Li3Ca2PN4 in P21 was studied in r2SCAN meta-GGA, where its volume of the conventional unit cell equals 227.0 Å³, its number of formula units Z equals 2 and its volume per atom equals 11.35 Å³.